First-principles data

When W(110) deposited on GaN(10−10) (wurtzite structure) is calculated with r2SCAN+rVV10 (remark: this method failed its lab check), the work of separation is 2.93 J m⁻², the W_adh (upper limit 2 × metal surface energy) is 2.93 J m⁻² and the contact angle θ is 104 °. When the (112) surface of TlCl2 (I41/a) (ending in Cl over 2 Cl) is calculated with r2SCAN+rVV10, the half the trace of the surface stress tensor (tensile positive) is 0.2 N/m. When WMnAl2 (P4mm) is calculated with r2SCAN meta-GGA, the DOS at the Fermi level (SOC included) is 0.26 per eV per atom and the E_coh (SOC) is 4.59 eV/atom. When V3Mn (R-3m) is calculated with r2SCAN meta-GGA, the average V Bader charge is 0.31 e and the average Mn Bader charge is -0.94 e. We ran r2SCAN meta-GGA on In2Ga2AsSb3 (P3m1) and found that its compression modulus is 49 GPa. When TiCu2Zn4 (Cmmm) is calculated with r2SCAN meta-GGA, the N_3d(E_F) of Ti in states/(eV·Ti atom) is 0.99, the N_3d(E_F) of Cu in states/(eV·Cu atom) is 0.076 and the N_3d(E_F) of Zn in states/(eV·Zn atom) is 0.006. We ran r2SCAN meta-GGA on Li2CaCdSb2 (Pmc21) and found that its ΔE_f is -0.8 eV/atom. When a native N interstitial (N_i) in c-hafnium(IV) nitride is calculated with r2SCAN with HSE06 band edges, the (0/+1) CTL above the VBM is 0.55 eV, the (0/+1) CTL below the CBM is 1.40 eV, the (−1/0) CTL above the VBM is 0.65 eV and the (−1/0) CTL below the CBM is 1.30 eV. When Cs2TlIrI6 (Fm-3m) is calculated with r2SCAN+rVV10, the E_hull is 41 meV atom⁻¹, the energy of cohesion is 2.93 eV/atom, the ρ is 5.73 g/cm³ and the formation energy with SOC is -0.875 eV/atom. When Yb2AmNbO6 (Pc) is calculated with r2SCAN meta-GGA, the spontaneous magnetization is 0.52 T and the spin polarisation at the Fermi level is 100 %. We ran r2SCAN meta-GGA on Ru5ZnAl7 (P-1) and found that its average energy of a set of vacancies is 0.31 eV. When C14H10Cu2N6O (Pc) is calculated with r2SCAN+rVV10, the number of electrons in occupied 3d states per Cu atom is 9.6, the band center ε_3d − E_VBM of occupied Cu states is -1.28 eV, the number of electrons in occupied 2p states per C atom is 2.5, the band center ε_2p − E_VBM of occupied C states is -5.95 eV, the number of electrons in occupied 2p states per O atom is 4.6 and the band center ε_2p − E_VBM of occupied O states is -5.32 eV. We ran r2SCAN meta-GGA on Zr4Fe (I4/m) and found that its principal EFG component V_zz at the Zr site is 3.02 ×10²¹ V/m², its asymmetry parameter of the electric field gradient at Zr is 0.53, its magnitude of C_Q(Zr) is 12.9 MHz, its Zr NQR frequency ν_NQR (highest line) is 3.68 MHz, its principal EFG component V_zz at the Fe site is 0.39 ×10²¹ V/m² and its asymmetry parameter of the electric field gradient at Fe is 0.00. We ran r2SCAN meta-GGA on Sc6GaP2Se3 (C2/m) (remark: metallic, and in good metals electrons carry most of the heat) and found that its Pugh ratio (K/G) is 1.57, its v_l is 6.04 km s⁻¹, its shear-wave speed c_s is 3.54 km s⁻¹, its mean sound velocity v_m is 3.93 km s⁻¹, its characteristic Debye temperature Θ is 431 K and its minimum lattice thermal conductivity κ_min is 0.99 W/(m K). When a tetragonal CuGaSe2(110)/zinc-blende BeTe(110) heterostructure is calculated with r2SCAN+rVV10 with HSE06 band edges, the valence band step from BeTe to CuGaSe2 is -0.12 eV. When V4Cr2Al3C3 (C2/c) is calculated with r2SCAN meta-GGA (remark: metallic, and in good metals electrons carry most of the heat), the Pugh ratio (K/G) is 1.19, the v_l is 8.33 km s⁻¹, the shear-wave speed c_s is 5.24 km s⁻¹, the mean sound velocity v_m is 5.77 km s⁻¹, the characteristic Debye temperature Θ is 758 K and the minimum lattice thermal conductivity κ_min is 2.0 W/(m K). When ScAuIn2 (P4/mmm) is calculated with r2SCAN meta-GGA, the closest Au–In contact distance is 3.08 Å and the closest Sc–In contact distance is 3.08 Å. We ran WC on lead metaniobate (C2/m) and found that its computed direct band gap is 2.933 eV. When NiPtAl2 (P4/mmm) (uniaxial strain ε = -1.6% along [001]) is calculated with r2SCAN meta-GGA, the density of electronic states g(E) within roughly 0.2 eV on either side of the Fermi level is 0.389 states/eV per atom, the average electron speed at the Fermi level is 7.073 10⁵ m/s, the energy difference ΔE with respect to the unstrained lattice is 0.904 meV atom⁻¹ and the uniaxial normal stress (compression negative) is -0.770 GPa. We ran r2SCAN meta-GGA on Sc4Pt2AuZn (R-3m) and found that its compression modulus is 121 GPa. When ordered Ga0.5Al0.5 (P-1) is calculated with r2SCAN meta-GGA, the N_4s(E_F) of Ga in states/(eV·Ga atom) is 0.12, the N_4p(E_F) of Ga in states/(eV·Ga atom) is 0.24 and the N_3p(E_F) of Al in states/(eV·Al atom) is 0.22. We ran r2SCAN+rVV10, against HSE06's band edges on interstitial H (H_i) in Au3NbTe4 (P-43m) and found that its depth of the donor charge transition level from the CBM is 1.21 eV, its acceptor level position above E_v is 0.36 eV, its ionization energy of the deepest defect level, measured from the nearer band edge is 0.36 eV and its formation energy of interstitial H⁺ with the Fermi level at the valence band maximum is 1.45 eV. We ran r2SCAN+rVV10 on GeSiS3 (Pc) and found that its average volume per atom is 24 Å³/atom. We ran r2SCAN meta-GGA on RhPtCuZn (F-43m) and found that its electronic density of states at the Fermi level N(E_F) is 0.74 per eV per atom.